We ran r²SCAN + spin-orbit coupling on Mg2BaCs3H9 (space group P-3m1) and found that its hole-band spin splitting is 0.00 meV, its coefficient α of the SOC-induced valence-band spin splitting is 0.00 eV Å, its conduction-electron spin splitting is 0.00 meV and its linear spin-splitting coefficient of the conduction band is 0.00 eV Å.

When CsCl-type TlCl is calculated with r²SCAN + spin-orbit coupling, the hole-band spin splitting is 0.00 meV, the coefficient α of the SOC-induced valence-band spin splitting is 0.00 eV Å, the conduction-electron spin splitting is 0.00 meV and the linear spin-splitting coefficient of the conduction band is 0.00 eV Å.

When Nb2TeO8 (space group C2/m) is calculated with r²SCAN + spin-orbit coupling, the hole-band spin splitting is 0.00 meV, the coefficient α of the SOC-induced valence-band spin splitting is 0.00 eV Å, the conduction-electron spin splitting is 0.00 meV and the linear spin-splitting coefficient of the conduction band is 0.00 eV Å.

We ran r²SCAN + spin-orbit coupling on C32H16GeI2N8 (space group P-1) and found that its hole-band spin splitting is 0.00 meV, its coefficient α of the SOC-induced valence-band spin splitting is 0.00 eV Å, its conduction-electron spin splitting is 0.00 meV and its linear spin-splitting coefficient of the conduction band is 0.00 eV Å.

When CeSr2F8 (space group I-42m) is calculated with r²SCAN + spin-orbit coupling, the hole-band spin splitting is 1 meV and the conduction-electron spin splitting is 8 meV.

We ran r²SCAN + spin-orbit coupling on B2Br4Cl2 (space group Pm) and found that its hole-band spin splitting is 2 meV and its conduction-electron spin splitting is 5 meV.

When AgLaSrS3 (space group Pnma) is calculated with r²SCAN + spin-orbit coupling, the hole-band spin splitting is 0.00 meV, the coefficient α of the SOC-induced valence-band spin splitting is 0.00 eV Å, the conduction-electron spin splitting is 0.00 meV and the linear spin-splitting coefficient of the conduction band is 0.00 eV Å.

We ran r²SCAN + spin-orbit coupling on TlYGeCl6 (space group P312) and found that its hole-band spin splitting is 0.00 meV, its coefficient α of the SOC-induced valence-band spin splitting is 0.07 eV Å and its conduction-electron spin splitting is 30 meV.